DFT results

Cu2Sb-type manganese aluminum germanide by r²SCAN => unit cell volume (6 atoms) 89.04 Å³
RbK2NaBr4 (P2/m) by HSE12s => volume of the conventional unit cell 285.4 Å³, number of formula units Z 1, volume per atom 35.67 Å³
Hf2IrCo2 (P4/mbm) by PET-OMat-S (machine-learned potential) => unit cell volume (Z = 2) 152.6 Å³
RuFeCl6 (R3) by rev-vdW-DF2 => unit cell volume (hexagonal axes, Z = 3) 521.1 Å³
MnAl5 (Amm2) by GGA-PBEsol => unit cell volume 169.4 Å³, number of formula units Z 2
Pb4SeS3 (Pm-3m) by r²SCAN => unit cell volume (8 atoms) 219.6 Å³
In3TlAl2Sb6 (Pmm2) by r²SCAN => cell volume (12 atoms) 401.9 Å³, volume per atom 33.49 Å³
Ti6PtSn (Pm-3) by GGA-PBEsol => conventional cell volume 130.4 Å³, number of atoms in the cell 8, volume per atom 16.30 Å³
Ta5CrMn6 (Immm) by GGA-PBEsol => cell volume 323.0 Å³, number of atoms in the cell 24
Pt2AgAuGa4 (Pm) by HSE06 => cell volume V (8 atoms) 134.6 Å³
Ti2Cu6B (Fm-3m) by GGA-PBEsol => volume of the conventional unit cell 435.9 Å³, number of atoms in the cell 36
Nb2C (Pnma) by B3LYP => unit cell volume 171.1 Å³, number of atoms in the cell 12, volume per atom 14.26 Å³
jacobsite (manganese ferrite) by MACE-MPA-0 (machine-learned potential) => volume of the unit cell (56 atoms) 661.6 Å³
chalcopyrite magnesium silicon phosphide by r²SCAN+rVV10 => cell volume V (Z = 4) 331.7 Å³, volume per atom 20.73 Å³
Mg3ZnO4 (Pm-3m) by LDA => volume of the conventional unit cell 73.55 Å³, number of atoms in the cell 8
CaPtGeSi2 (Fmm2) by GGA-PBEsol => conventional cell volume (20 atoms) 362.3 Å³